Compound	Symmetry	Theory	Result
cobalt phosphosulfide	Pmn2_1, orthorhombic	PET-OMat-S (machine-learned potential)	unit cell volume 81.59 Å³; number of formula units Z 2
Ga1 Hf1 Ni6	P4/mmm, tetragonal	r²SCAN	unit cell volume (8 atoms) 94.46 Å³